Computed values

HSE06 hybrid DFT run on rhombohedral NdZnPO [R-3m] (remark: 4f levels left out) finished: calculated band-gap energy = 2.00 eV